formula  space group  functional  remark  result
Co2 Cs3 F9  #1  r2SCAN+U  the magnetic order is undecided  magnetic moment per formula unit 8.00 μB
ZrNiAl-type GdPdAl  -  MVS  -  total magnetic moment 7.40 μB per formula unit
Cu8 Ni2 Rh1 Ru1  #139  HLE17  doubtful; another spin order may be lower  total magnetic moment 2.44 μB per formula unit
Al2 Co1 Ru1  #123  r²SCAN  -  total magnetic moment 0.00 μB per formula unit
Ge2 Rh3 Sc1  #74  r²SCAN  -  total spin moment 0.00 μB per formula unit
Co1 Ni5  #189  r²SCAN  -  magnetic moment 5.54 μB per formula unit
Ca4 Ni5 O18 Te3  #15  r2SCAN+U  -  magnetic moment per formula unit 0.00 μB
Mg2Ni2H3  Cmmm  GGA-PBEsol  -  total spin moment 0.00 μB/formula unit
Ac1 I1 Se1  #129  vdW-DF-cx  -  total magnetic moment 0.00 μB per formula unit
Al1 B1 N2  #26  HSE  -  magnetic moment 0.00 μB per formula unit
Lu3InSe6  P21/m  r2SCAN+rVV10  -  total magnetic moment per formula unit 0.00 μB
Y6SbSe4  Cmcm  r2SCAN+rVV10  -  total magnetic moment 0.00 μB per formula unit